HSE06+D3 gives Al2SiTe in I-42d an atomic volume of 25 A^3/atom. r2SCAN gives ThTi2O6 in C2/c a high-frequency dielectric constant ε_∞ of 5.24, an ε_ion of 28.9, a RI of 2.29, an optical birefringence of 0.219, an optical reflectivity at photon energies below E_g of 0.154 and an electronic polarizability volume of 15.3 Å³ per formula unit. r2SCAN+U predicts that Fe12V5O26(PO4) in #5 has a ΔE vs. competing phases of 46 meV per atom. r2SCAN+U gives Ca3Fe2TiO8 in #4 an atomic volume of 12 A^3/atom. r2SCAN predicts that Gd2OsIrP2O2 in P-4m2 has a DOS at the Fermi level (SOC included) of 0.14 per eV per atom. r2SCAN gives Y2TiSi2 in #127 a silicon electric field gradient (V_zz) of 2.44 ×10²¹ V/m² and a Si quadrupolar asymmetry parameter η_Q of 0.09. rMS-RPBEl gives a neutral Mo-on-Ta antisite (site 2 of 2) in Ta4Mo3 in R-3m (28-atom cell, Mo-rich) (remark: doubtful: it includes the strain energy of another functional's geometry) a formation energy E_f of -0.1 eV. r2SCAN predicts that CoPd12Cu6 in #148 has a minimum Pd–Cu interatomic distance of 2.65 Å, a Pd–Pd nearest-neighbor distance of 2.66 Å and a minimum Co–Pd interatomic distance of 2.71 Å.